First-principles data

Within r2SCAN with HSE06 band edges, the NbCo2–α-Ga2O3 (0001) interface (remark: this method failed its lab check) is found to have an n-SBH of 0.82 eV and a p-SBH of 3.80 eV. the CoSn2–GaN (0001) interface was studied in r2SCAN with HSE06 band edges (remark: this method failed its lab check), where its n-SBH equals 0.67 eV and its p-SBH equals 2.48 eV. Within r2SCAN with HSE06 band edges, the Sc–α-Ga2O3 (0001) interface (remark: this method failed its lab check) is found to have an n-SBH of 0.24 eV and a p-SBH of 4.38 eV. Within r2SCAN with HSE06 band edges, Ta3B4 on Ge(110) (remark: this method failed its lab check) is found to have an n-SBH of 0.47 eV and a p-SBH of 0.18 eV. the Sc3Si5–AlN (0001) interface was studied in r2SCAN with HSE06 band edges (remark: this method failed its lab check), where its n-SBH equals 2.62 eV and its p-SBH equals 2.98 eV. Fddd TiSi2(001) on P-1 Fe3Al2Si3(001) was studied in r2SCAN+rVV10 with HSE06 band edges (remark: this method failed a lab check: a barrier's change between two metals on one substrate), where its n-SBH equals 0.77 eV and its p-SBH equals 0.24 eV. Within r2SCAN+rVV10 with HSE06 band edges, Zr-terminated SrZrO3 (010) with a Ni (111) overlayer is found to have an n-SBH of 2.18 eV. a hexagonal Mg (10-11) contact to cubic CaO (100) was studied in r2SCAN+rVV10 with HSE06 band edges (remark: this method failed a lab check: a barrier's change between two metals on one substrate), where its n-SBH equals 1.17 eV and its p-SBH equals 4.14 eV. Within r2SCAN+rVV10 with HSE06 band edges, R-3m PtCoO2(01-12) on Pbam PbZrO3(001) (remark: this method failed a lab check: a barrier's change between two metals on one substrate) is found to have an n-SBH of 1.62 eV and a p-SBH of 1.91 eV. Within r2SCAN+rVV10 with HSE06 band edges, I4/mcm CuAl2(110) on Pnna BiNbO4(010) (remark: this method failed a lab check: a barrier's change between two metals on one substrate) is found to have an n-SBH of 1.54 eV and a p-SBH of 2.60 eV. Within r2SCAN with HSE06 band edges, the Ti–ZnS (110) interface (remark: this method failed a lab check: a barrier's change between two contacts on one III–V crystal; this method failed a lab check: a barrier's change between two nitrides or other such compounds on Si or Ge) is found to have an n-SBH of 0.605 eV and a p-SBH of 2.75 eV. When Ti on ZnS is measured, the Schottky barrier for electrons is 1.1 eV (300 K). an orthorhombic CuTe (001) contact to monoclinic Te2O5 (100) was studied in r2SCAN+rVV10 with HSE06 band edges (remark: this method failed a lab check: a barrier's change between two metals on one substrate), where its n-SBH equals 1.76 eV and its p-SBH equals 1.57 eV.